First-principles data

- Ba8Pd3Pt [R-3m]: r2SCAN+rVV10 energy above hull (E_hull) 3 meV per atom, E_coh per atom 3.59 eV atom⁻¹, DOS at the Fermi level 0.43 per eV per atom, γ_bare 12.2 mJ/(mol K²), ρ 5.01 g cm⁻³, ΔE_f with SOC -0.466 eV atom⁻¹
- CaAl2P2 [P6_3/mmc]: DFT-r2SCAN isochoric heat capacity C_V at T = 50 K 15.5 J/(mol K), isochoric heat capacity C_V at T = 100 K 51.5 J/(mol K), isochoric heat capacity C_V at T = 200 K 93.5 J/(mol K), isochoric heat capacity C_V at T = 298 K 108.5 J/(mol K), isochoric heat capacity C_V at T = 600 K 120.5 J/(mol K), isochoric heat capacity C_V at T = 1000 K 123.0 J/(mol K)
- TaNbSi2P2 [P4mm]: PBEsol+DMFT coefficient of the T-linear term in the electronic heat capacity 3.012 mJ/(mol K²)
- TiSn3O8 [Immm]: DFT-r2SCAN vibrational contribution to the entropy at 50 K 8 J/(mol K), vibrational contribution to the entropy at 100 K 43 J/(mol K), vibrational contribution to the entropy at 200 K 128 J/(mol K), vibrational contribution to the entropy at 298 K 208 J/(mol K), vibrational contribution to the entropy at 600 K 384 J/(mol K), vibrational contribution to the entropy at 1000 K 529 J/(mol K)